Simulation summary

1. ordered Sc2Te0.5Se2.5 in No. 5, +2.4% axial strain in the [100] direction: DFT-HSE06 longest center-to-vertex distance in the Te coordination polyhedron 2.888 angstrom, mean strain normal to the load axis -0.743 %